Calculated properties

Q: What does r2SCAN+SOC give for CaIr₂C₂ [Fddd, no. 70]?
A: The unit cell volume (Z = 8) is 559.6 Å³ and the volume per atom is 13.99 Å³.